- SrCo2P4 (I4/mmm): r2SCAN meta-GGA average partial charge on strontium by Bader partitioning 1.47 e, average partial charge on cobalt by Bader partitioning 0.05 e, average partial charge on phosphorus by Bader partitioning -0.39 e
- C14H10N2OS (Pc): r2SCAN+rVV10 average partial charge on carbon by Bader partitioning 0.17 e, average partial charge on hydrogen by Bader partitioning 0.13 e, average partial charge on oxygen by Bader partitioning -1.22 e, average partial charge on nitrogen by Bader partitioning -1.31 e, average partial charge on sulfur by Bader partitioning 0.23 e
- C20H20CuF6N4P (I-4): r2SCAN+rVV10 average partial charge on nitrogen by Bader partitioning -1.32 e, average partial charge on hydrogen by Bader partitioning 0.09 e, average partial charge on copper by Bader partitioning 0.78 e, average partial charge on carbon by Bader partitioning 0.19 e, average partial charge on phosphorus by Bader partitioning 3.99 e, average partial charge on fluorine by Bader partitioning -0.83 e
- EuPd2As2 (I4/mmm): r2SCAN meta-GGA average partial charge on europium by Bader partitioning 1.42 e, average partial charge on palladium by Bader partitioning -0.31 e, average partial charge on arsenic by Bader partitioning -0.40 e
- ordered AgSn0.5Ge0.5S2 (Ama2): r2SCAN meta-GGA average partial charge on silver by Bader partitioning 0.41 e, average partial charge on tin by Bader partitioning 1.12 e, average partial charge on germanium by Bader partitioning 1.41 e, average partial charge on sulfur by Bader partitioning -0.84 e
- SrNiIn2 (Cmcm): r2SCAN meta-GGA average partial charge on strontium by Bader partitioning 1.37 e, average partial charge on nickel by Bader partitioning -0.70 e, average partial charge on indium by Bader partitioning -0.34 e
- cubic potassium hexachlorostannate: r2SCAN+rVV10 average partial charge on potassium by Bader partitioning 0.89 e, average partial charge on tin by Bader partitioning 2.14 e, average partial charge on chlorine by Bader partitioning -0.65 e
- Cs3Sb2I6Cl3 (P-3m1): r2SCAN+rVV10 average partial charge on cesium by Bader partitioning 0.86 e, average partial charge on antimony by Bader partitioning 1.24 e, average partial charge on iodine by Bader partitioning -0.49 e, average partial charge on chlorine by Bader partitioning -0.72 e
- BaLuAgTe3 (Cmcm): r2SCAN+rVV10 average partial charge on silver by Bader partitioning 0.00 e, average partial charge on barium by Bader partitioning 1.41 e, average partial charge on lutetium by Bader partitioning 1.83 e, average partial charge on tellurium by Bader partitioning -1.08 e
- Ca3Cu6Sn5 (Immm): r2SCAN meta-GGA average partial charge on calcium by Bader partitioning 1.37 e, average partial charge on copper by Bader partitioning -0.34 e, average partial charge on tin by Bader partitioning -0.42 e
- Sr2Ag3AuZn4 (P-4m2): r2SCAN meta-GGA average partial charge on strontium by Bader partitioning 1.43 e, average partial charge on silver by Bader partitioning -0.67 e, average partial charge on gold by Bader partitioning -0.98 e, average partial charge on zinc by Bader partitioning 0.03 e
- Lu2Cu2O2SeS (P4mm): r2SCAN meta-GGA average partial charge on lutetium by Bader partitioning 2.13 e, average partial charge on copper by Bader partitioning 0.39 e, average partial charge on oxygen by Bader partitioning -1.40 e, average partial charge on selenium by Bader partitioning -1.09 e, average partial charge on sulfur by Bader partitioning -1.15 e
- Ag4CuSn3Se8 (C2/m): r2SCAN meta-GGA average partial charge on silver by Bader partitioning 0.39 e, average partial charge on copper by Bader partitioning 0.56 e, average partial charge on tin by Bader partitioning 1.14 e, average partial charge on selenium by Bader partitioning -0.69 e
- MnIr3 (Pmm2): r2SCAN meta-GGA average partial charge on manganese by Bader partitioning 0.93 e, average partial charge on iridium by Bader partitioning -0.31 e
- La2Rh2AuSi3 (Amm2): r2SCAN meta-GGA average partial charge on lanthanum by Bader partitioning 1.59 e, average partial charge on rhodium by Bader partitioning -0.94 e, average partial charge on gold by Bader partitioning -1.31 e, average partial charge on silicon by Bader partitioning 0.01 e
- HgCdTe2 (R3m): r2SCAN+rVV10 average partial charge on mercury by Bader partitioning 0.18 e, average partial charge on cadmium by Bader partitioning 0.60 e, average partial charge on tellurium by Bader partitioning -0.39 e
- Co2RuGa4 (I4/mmm): r2SCAN meta-GGA average partial charge on cobalt by Bader partitioning -0.31 e, average partial charge on ruthenium by Bader partitioning -0.79 e, average partial charge on gallium by Bader partitioning 0.35 e
- KBiCrCl6 (C2/c): r2SCAN+U+rVV10 average partial charge on potassium by Bader partitioning 0.87 e, average partial charge on bismuth by Bader partitioning 1.76 e, average partial charge on chromium by Bader partitioning 1.40 e, average partial charge on chlorine by Bader partitioning -0.67 e
- MgTiO(BO3) (P2_1/c): r2SCAN+U average partial charge on magnesium by Bader partitioning 1.77 e, average partial charge on titanium by Bader partitioning 2.05 e, average partial charge on boron by Bader partitioning 2.41 e, average partial charge on oxygen by Bader partitioning -1.56 e
- C8H5F3O2 (P2_1/c): r2SCAN+rVV10 average partial charge on carbon by Bader partitioning 0.43 e, average partial charge on hydrogen by Bader partitioning 0.21 e, average partial charge on oxygen by Bader partitioning -1.24 e, average partial charge on fluorine by Bader partitioning -0.68 e
- BaCu2Ga2Al (Cmcm): r2SCAN meta-GGA average partial charge on barium by Bader partitioning 1.11 e, average partial charge on copper by Bader partitioning -0.57 e, average partial charge on gallium by Bader partitioning -0.42 e, average partial charge on aluminum by Bader partitioning 0.85 e
- quadruple perovskite CeCu3Fe4O12: r2SCAN+U average partial charge on cerium by Bader partitioning 2.36 e, average partial charge on copper by Bader partitioning 1.26 e, average partial charge on iron by Bader partitioning 1.92 e, average partial charge on oxygen by Bader partitioning -1.15 e
- Na2Pa2Te5 (Cmce): r2SCAN+rVV10 average partial charge on sodium by Bader partitioning 0.86 e, average partial charge on protactinium by Bader partitioning 1.79 e, average partial charge on tellurium by Bader partitioning -1.06 e
- La3GeP (Pmmn): r2SCAN+rVV10 average partial charge on lanthanum by Bader partitioning 1.27 e, average partial charge on germanium by Bader partitioning -1.93 e, average partial charge on phosphorus by Bader partitioning -1.88 e